Calculated properties

r2SCAN+U run on Ni4CoO8 [No. 12] finished: modulus of rigidity (G) = 72 GPa, elastic modulus = 182 GPa
DFT (r2SCAN) run on CaHf2WO8 [No. 65] finished: band-gap shift per unit pressure = 14.8 meV/GPa, theoretical dE_g/d ln V = -2.88 eV, theoretical V(∂E_g^dir/∂V) = -3.79 eV, bulk modulus B = 195 GPa
DFT (r2SCAN) run on SnF4 (tin tetrafluoride) [No. 88] finished: theoretical min. direct gap (incl. SOC) = 4.39 eV
DFT (r2SCAN) run on LaSeF [P-6m2] (remark: without LO-TO splitting) finished: maximum zone-center phonon frequency (no LO-TO splitting) = 304 cm-1
DFT (r2SCAN) run on Gd4NiO4Se4 [C2/m] finished: distance to the convex hull = 96 meV/atom, atomisation energy per atom = 5.79 eV/atom, density ρ = 7.28 g/cc
MACE-MPA-0+D3(BJ) (machine-learned potential) run on YSiTe3 [No. 162] finished: modulus of rigidity (Hill average) = 13.02 GPa, E_Hill = 31.72 GPa, elastic modulus C11 = 59.47 GPa, elastic modulus C12 = 13.90 GPa, elastic modulus C13 = 4.04 GPa, elastic modulus C33 = 24.67 GPa
DFT (r2SCAN) run on ScGe (scandium monogermanide) [No. 62] finished: lightness in the CIE L*a*b* color space = 73, CIE a* = -3, b* = 1, chroma (C*_ab) = 3
DFT (r2SCAN) run on ZnBe4Te5 [No. 119] finished: volume = 23.8 Å³ per atom
DFT-LDA run on HgBeZnTe3 [No. 156] finished: theoretical E_gap = 0.69 eV
DFT (r2SCAN) run on Ba2Ca(BO3)2 [C2/m], at 600 K finished: lattice thermal conductivity κ_L = 1.4 W m⁻¹ K⁻¹, lattice thermal conductivity without isotope scattering = 1.4 W m⁻¹ K⁻¹, polycrystalline lattice thermal conductivity (100 nm grain size) = 1.3 W m⁻¹ K⁻¹, lattice thermal diffusivity = 0.55 mm²/s, constant-volume volumetric heat capacity ρc_v = 2.62 MJ/(m³ K), heat-capacity-weighted relative anharmonic linewidth (% of phonon frequency) = 6.8
HSE06+SOC run on Ge5As2Te8 [No. 164], holes finished: Seebeck coefficient at 600 K and a carrier concentration of 1e+21 cm⁻³ = 56 μV/K
DFT (r2SCAN) run on Mg4Ti5NbO16 [P1] finished: modulus of rigidity (G) = 65 GPa, elastic modulus = 167 GPa
WC run on ordered Cs0.25K0.75H [No. 139], +1.6% (001) biaxial strain finished: theoretical E_gap = 2.49 eV
r2SCAN+U run on MgGaVO4 [Imma], (110) surface, ending in half a plane of Ga over MgVO4, from the bulk band edges finished: surface electron affinity χ = 3.74 eV
hybrid DFT (HSE06) run on Rb3CuTe2 [R-3c] finished: theoretical minimum direct band gap = 2.86 eV, theoretical E_g^SOC = 2.63 eV, theoretical min. direct gap (incl. SOC) = 2.66 eV
DFT (r2SCAN) run on MnNi [No. 141] finished: average vacancy-set energy = 1.89 eV
DFT (r2SCAN) run on Zr2AuGa3 [No. 8] finished: modulus of rigidity (G) = 57.6 GPa, elastic modulus = 150 GPa, Poisson's ratio σ = 0.31, density ρ = 9.12 g/cc, bulk modulus B = 128 GPa, elastic anisotropy index Aᵁ = 1.2
r2SCAN+rVV10 with HSE06 band edges run on P63/mmc WSe2(0001) on P63/mmc LaSeF(0001) finished: valence band lineup (film measured from the substrate) = -0.53 eV, conduction band lineup (film measured from the substrate) = -1.57 eV
RPBE run on Ni3IrSi4(011) slab [No. 11], without spin polarization finished: electron work function = 4.54 eV
DFT (r2SCAN) run on MgMnTi2O6(10-14) slab [No. 146] finished: E_surf = 1.07 J/m^2
DFT (r2SCAN) run on K3MnO3Se [No. 161] finished: site-averaged Mn spin moment (incl. induced contributions) = 2 μ_B
r2SCAN+rVV10 run on SrAgSb2 [No. 62] finished: occupation n_4d per Ag atom = 9.8, normalized first moment of the occupied Ag 4d projected density of states about E_F = -4.78 eV, occupation n_5s per Sb atom = 1.8, normalized first moment of the occupied Sb 5s projected density of states about E_F = -9.00 eV, occupation n_5p per Sb atom = 3.9, normalized first moment of the occupied Sb 5p projected density of states about E_F = -2.19 eV
r2SCAN+rVV10 with HSE06 band edges run on ScSbSe3 [No. 160], N replacing Se, 3a site at x = 0, y = 0, z = 0.38, growth conditions giving the lowest defect formation energy finished: defect formation energy at the valence band maximum (q = 0) = 2.13 eV, defect formation energy at the valence band maximum (q = -1) = 2.14 eV
DFT (r2SCAN) run on Mg2ScSbO6 [No. 146] (remark: signs depend on the cell's orientation) finished: r33^el = 1.27 pm/V, r13^el = -0.29 pm/V, r22^el = -0.59 pm/V, r11^el = 0.18 pm/V, r51^el = -0.29 pm/V, r41^el = 0.00 pm/V